{"compound": "YHf2B6", "space_group": "R-3m", "method": "rev-vdW-DF2", "unit cell volume (hexagonal axes) [Å³]": 283.3, "number of atoms in the cell": 27}
{"compound": "ordered AlSb0.5As0.5", "space_group": "No. 115", "method": "PET-MAD-S 1.6 (machine-learned potential)", "unit cell volume [Å³]": 104.6, "number of atoms in the cell": 4}
{"compound": "LaSrO4", "space_group": "No. 8", "method": "hybrid DFT (HSE06)", "unit cell volume (12 atoms) [Å³]": 200.1, "volume per atom [Å³]": 16.67}
{"compound": "PbSrKr2F6", "space_group": "No. 225", "method": "DFT (r2SCAN)", "unit cell volume [Å³]": 759.6, "number of formula units Z": 4}
{"compound": "baddeleyite-type scandium oxyfluoride", "method": "DFT (r2SCAN)", "unit cell volume [Å³]": 137.0, "number of atoms in the cell": 12}
{"compound": "SnOsVLi", "space_group": "No. 216", "method": "DFT-PBEsol", "unit cell volume [Å³]": 233.1, "number of formula units Z": 4, "volume per atom [Å³]": 14.57}
{"compound": "NpRb2F8", "space_group": "No. 139", "method": "DFT (r2SCAN)", "unit cell volume [Å³]": 482.9, "number of formula units Z": 2}
{"compound": "In2AlSc3Y2N8", "space_group": "No. 25", "method": "DFT-PBE", "unit cell volume [Å³]": 198.1, "number of formula units Z": 1}
{"compound": "Pb2Zn2SSe2Te", "space_group": "No. 38", "method": "hybrid DFT (HSE06)", "unit cell volume (16 atoms) [Å³]": 487.6}
{"compound": "ordered Na0.625Li0.375", "space_group": "No. 229", "method": "DFT-PBEsol", "unit cell volume [Å³]": 484.3, "number of atoms in the cell": 16}
{"compound": "Al3GaN2Sb2", "space_group": "No. 156", "method": "PET-OMat-S (machine-learned potential)", "unit cell volume [Å³]": 146.6, "number of formula units Z": 1}
{"compound": "ZnBeGe2P2As2", "space_group": "No. 1", "method": "PET-OMat-S (machine-learned potential)", "unit cell volume [Å³]": 163.2, "number of formula units Z": 1}
{"compound": "TaRbF3", "space_group": "No. 221", "method": "DFT (LDA)", "unit cell volume [Å³]": 75.30, "number of formula units Z": 1}
{"compound": "LaGa3Al4", "space_group": "P4/mmm", "method": "vdW-DF-cx", "unit cell volume [Å³]": 160.4, "number of atoms in the cell": 8}
{"compound": "VSrO2N", "space_group": "No. 99", "method": "DFT (r2SCAN)", "unit cell volume (Z = 1) [Å³]": 62.50}
{"compound": "GaY3Se2", "space_group": "No. 71", "method": "MACE-MPA-0 (machine-learned potential)", "unit cell volume (Z = 2) [Å³]": 296.7}
{"compound": "Ti5Sc2O13", "space_group": "No. 15", "method": "DFT (r2SCAN)", "unit cell volume (Z = 4) [Å³]": 855.2}
{"compound": "GeCSi4N8", "space_group": "No. 160", "method": "DFT (LDA)", "unit cell volume (hexagonal axes, 42 atoms) [Å³]": 349.3}
{"compound": "Hg2PdK2Cl8", "space_group": "No. 12", "method": "PET-OMat-S (machine-learned potential)", "unit cell volume [Å³]": 789.8, "number of formula units Z": 2}
{"compound": "BiSn3Cs3", "space_group": "No. 161", "method": "r2SCAN+rVV10", "unit cell volume (hexagonal axes, Z = 6) [Å³]": 1990}
{"compound": "carbonyl sulfide", "space_group": "No. 160", "method": "DFT (LDA)", "unit cell volume (hexagonal axes, Z = 3) [Å³]": 160.9, "volume per atom [Å³]": 17.88}
{"compound": "SbTe", "space_group": "No. 139", "method": "DFT-PBEsol", "unit cell volume (Z = 4) [Å³]": 244.2}
{"compound": "Pd2LaSi", "space_group": "No. 63", "method": "DFT (r2SCAN)", "unit cell volume (16 atoms) [Å³]": 320.2}
{"compound": "Bi2La8AsP3Te2", "space_group": "No. 12", "method": "HSE12s", "unit cell volume (Z = 2) [Å³]": 1005}